Task: estimate the MACE-MPA-0 (machine-learned potential) result for tetragonal Cr<sub>5</sub>Te<sub>4</sub> in I4/m.
Answer: cell volume V (18 atoms) 367.9 Å³ and volume per atom 20.44 Å³

Task: estimate the r²SCAN+rVV10 result for orthorhombic Ti<sub>3</sub>AlB<sub>4</sub> in Pmmm.
Answer: unit-cell volume (8 atoms) 81.68 Å³

Task: estimate the PW91 result for orthorhombic Sc<sub>2</sub>AlN<sub>3</sub> in Immm.
Answer: cell volume 126.7 Å³ and number of atoms in the cell 12

Task: estimate the GGA-PBEsol result for cubic KTaO<sub>3</sub> (potassium tantalate) in Pm-3m.
Answer: unit cell volume 63.53 Å³ and number of atoms in the cell 5

Q: What does DFT-LDA give for wurtzite mercury telluride in P6<sub>3</sub>mc?
A: The volume of the unit cell (4 atoms) is 132.8 Å³.

Q: What does r²SCAN give for rhombohedral ScMnRh<sub>4</sub>Sb<sub>2</sub> in R-3m?
A: The unit-cell volume (hexagonal axes, 24 atoms) is 385.4 Å³.

Task: estimate the MS2 result for RuNi2 in Amm2.
Answer: unit cell volume (Z = 4) 137.6 Å³ and volume per atom 11.47 Å³

Task: estimate the r²SCAN+rVV10 result for tetragonal Y<sub>3</sub>H<sub>2</sub>S<sub>3</sub> in I4/mmm.
Answer: unit cell volume 283.5 Å³ and number of atoms in the cell 16

Q: What does r²SCAN give for cubic ZnSe (zinc selenide) in Fm-3m?
A: The volume of the unit cell (8 atoms) is 150.2 Å³.

Q: What does GGA-PBEsol give for MgCu2-type ZrW<sub>2</sub>?
A: The volume of the conventional unit cell is 435.8 Å³ and the number of formula units Z is 8.

Task: estimate the GGA-PBEsol result for rhombohedral AgCu<sub>7</sub> in R-3m.
Answer: unit cell volume (hexagonal axes) 291.4 Å³, number of atoms in the cell 24 and volume per atom 12.14 Å³

Q: What does rev-vdW-DF2 give for CuNb2Br2F12 in P-1?
A: The unit cell volume (Z = 1) is 287.1 Å³.